Calculated properties

U3O7F (Amm2)
functional: r2SCAN+U
electrons per atom (filled shells, F 2p): 5.5
band centre from the valence band top (filled shells, F 2p): -4.78 eV

InSc2Zn2 (Cmmm)
functional: DFT-r2SCAN
electrons per atom (filled shells, In 5p): 2.9
band centre from the Fermi level (filled shells, In 5p): -2.47 eV

BaAg2In (R-3m)
functional: DFT-r2SCAN
electrons per atom (filled shells, Ba 5p): 6.0
band centre from the Fermi level (filled shells, Ba 5p): -14.22 eV
electrons per atom (filled shells, Ag 4d): 9.8
band centre from the Fermi level (filled shells, Ag 4d): -5.00 eV
electrons per atom (filled shells, In 5s): 1.5
band centre from the Fermi level (filled shells, In 5s): -5.70 eV

CoTe2O5 (Pnma)
functional: r2SCAN+U
electrons per atom (filled shells, Co 3d): 7.2
band centre from the valence band top (filled shells, Co 3d): -2.44 eV
electrons per atom (filled shells, Te 5s): 1.4
band centre from the valence band top (filled shells, Te 5s): -8.43 eV
electrons per atom (filled shells, Te 5p): 1.9
band centre from the valence band top (filled shells, Te 5p): -4.67 eV

CuLa2Pt2 (Immm)
functional: DFT-r2SCAN
electrons per atom (filled shells, Cu 3d): 9.7
band centre from the Fermi level (filled shells, Cu 3d): -2.74 eV

AgZnSb (C2/m)
functional: DFT-r2SCAN
electrons per atom (filled shells, Sb 5p): 4.2
band centre from the Fermi level (filled shells, Sb 5p): -3.02 eV

AlIn2Pt2RhZr3 (Amm2)
functional: DFT-r2SCAN
electrons per atom (filled shells, In 5s): 1.1
band centre from the Fermi level (filled shells, In 5s): -6.27 eV
electrons per atom (filled shells, In 5p): 2.4
band centre from the Fermi level (filled shells, In 5p): -2.86 eV
electrons per atom (filled shells, Al 3p): 2.3
band centre from the Fermi level (filled shells, Al 3p): -3.09 eV

LaGa2Al (C2/m)
functional: DFT-r2SCAN
electrons per atom (filled shells, La 5d): 2.2
band centre from the Fermi level (filled shells, La 5d): -2.33 eV
electrons per atom (filled shells, La 4f): 0.1
band centre from the Fermi level (filled shells, La 4f): -1.73 eV
electrons per atom (filled shells, Ga 4s): 1.0
band centre from the Fermi level (filled shells, Ga 4s): -6.93 eV

Na4Au2BiAs (Amm2)
functional: DFT-r2SCAN
electrons per atom (filled shells, Au 5d): 9.8
band centre from the valence band top (filled shells, Au 5d): -4.09 eV
electrons per atom (filled shells, Bi 6s): 1.8
band centre from the valence band top (filled shells, Bi 6s): -10.59 eV
electrons per atom (filled shells, Bi 6p): 4.3
band centre from the valence band top (filled shells, Bi 6p): -1.69 eV

NiS14Si2Y6 (P3)
functional: DFT-r2SCAN
electrons per atom (filled shells, Y 4d): 1.7
electrons per atom (filled shells, Ni 3d): 8.5
band centre from the valence band top (filled shells, Ni 3d): -2.18 eV
electrons per atom (filled shells, Si 3p): 2.2
electrons per atom (filled shells, S 3p): 4.7
band centre from the valence band top (filled shells, S 3p): -2.61 eV

F5Fe3O (Cmmm)
functional: r2SCAN+U
electrons per atom (filled shells, Fe 3d): 6.0
band centre from the valence band top (filled shells, Fe 3d): -4.69 eV
electrons per atom (filled shells, O 2p): 5.2
band centre from the valence band top (filled shells, O 2p): -3.95 eV
electrons per atom (filled shells, F 2p): 5.7
band centre from the valence band top (filled shells, F 2p): -5.79 eV

Bi4PbTe7 (P-3m1)
functional: r2SCAN+rVV10
electrons per atom (filled shells, Te 5s): 1.9
band centre from the valence band top (filled shells, Te 5s): -10.78 eV
electrons per atom (filled shells, Te 5p): 4.4
band centre from the valence band top (filled shells, Te 5p): -2.27 eV